First-principles data

r2SCAN meta-GGA run on monoclinic La2SbN [P21/m] finished: mean atomic volume = 27.2 Å³/atom